Simulation summary

Formula	Space group	Method	Result
trigonal CoVAsO$_6$	P$\bar{3}$1c	r²SCAN+U	magnitude of C$_Q$(V) 3.37 MHz; highest zero-field quadrupole resonance frequency of the V nuclei 0.723 MHz; electric field gradient V$_{zz}$ at As 0.28 ×10²¹ V/m²; arsenic electric field gradient (EFG) asymmetry parameter 0.00; magnitude of C$_Q$(As) 2.10 MHz; highest zero-field quadrupole resonance frequency of the As nuclei 1.05 MHz
CaAgGa2Al2	P-3m1	r²SCAN	magnitude of C$_Q$(Al) 7.88 MHz; highest zero-field quadrupole resonance frequency of the Al nuclei 2.36 MHz
hexagonal Hf$_3$MnAl$_3$Si$_2$	P$\bar{6}$2m	r²SCAN	magnitude of C$_Q$(Mn) 2.62 MHz; highest zero-field quadrupole resonance frequency of the Mn nuclei 0.701 MHz; electric field gradient V$_{zz}$ at Al -2.18 ×10²¹ V/m²; aluminum electric field gradient (EFG) asymmetry parameter 0.37; magnitude of C$_Q$(Al) 7.72 MHz; highest zero-field quadrupole resonance frequency of the Al nuclei 2.26 MHz
trigonal ordered Cs$_{1.5}$Rb$_{0.5}$MgBr$_4$	P$\bar{3}$m1	r²SCAN+rVV10	magnitude of C$_Q$(Mg) 5.20 MHz; highest zero-field quadrupole resonance frequency of the Mg nuclei 1.56 MHz